Tl2PdEu (Cmcm, orthorhombic) was studied in DFT-r2SCAN, where its volume-normalised absorption cross-section of a small spherical particle in water over 400–700 nm equals 18 μm²/μm³ and its volume-normalised absorption cross-section of a small spherical particle in water over 700–1350 nm equals 5.6 μm²/μm³.
Zn4MgSeTe4 (R3m, rhombohedral) was studied in PET-OMat-S (machine-learned potential), where its formation energy per atom equals -0.58 eV/atom.
ZnCd3Te4 (I-42m, tetragonal) was studied in GW (G0W0 from r²SCAN), where its calculated minimum direct band gap equals 2.01 eV, its VBM quasiparticle weight Z equals 0.78, its QP weight at the CBM equals 0.80, its calculated electronic band gap Eg with SOC included equals 1.75 eV and its calculated SOC-corrected minimum direct gap equals 1.75 eV.
Within DFT-HSE06, Co3Sb (Pm-3m, cubic) (remark: doubtful) is found to have a calculated band gap Eg of 0.46 eV.
SbN2Te2 (C2/m) was studied in r²SCAN+rVV10, where its mean Bader charge on antimony atoms equals 0.65 e, its mean Bader charge on nitrogen atoms equals -0.02 e and its mean Bader charge on tellurium atoms equals -0.31 e.
Within DFT-r2SCAN, Hg4PbMg2Se7 (R3m, rhombohedral) (external pressure of 4 GPa) is found to have a V/N of 27.8 A^3/atom.
Within DFT-r2SCAN, BaAs (P-6m2, hexagonal) (in the unit cell of BaSb) is found to have a wavenumber of the lowest-lying optical phonon at the Brillouin zone centre (negative if imaginary) of 49.78 cm^-1.
RhFeSr3O6 (R-3c, rhombohedral) was studied in r²SCAN+U, where its square root of the per-axis mean-square displacement (MSD) of Sr at 0 K equals 0.038 Å, its square root of the per-axis mean-square displacement (MSD) of Fe at 0 K equals 0.039 Å, its square root of the per-axis mean-square displacement (MSD) of Rh at 0 K equals 0.029 Å and its square root of the per-axis mean-square displacement (MSD) of O at 0 K equals 0.057 Å.